MgMn6Sn4Si2 (space group P6/mmm) / r2SCAN / volume of the conventional unit cell 220.6 Å³ / number of formula units Z 1
SnHg2TeSSe (space group P21) / PBEsol (remark: doubtful) / volume of the conventional unit cell 361.7 Å³ / number of atoms in the cell 12 / volume per atom 30.14 Å³
Ba2MnTiO6 (space group R-3m) / r2SCAN+U / volume of the conventional unit cell (hexagonal axes) 782.4 Å³ / number of atoms in the cell 60
CrSBr (space group Pmmn) / LDA / volume of the conventional unit cell (Z = 2) 125.4 Å³ / volume per atom 20.89 Å³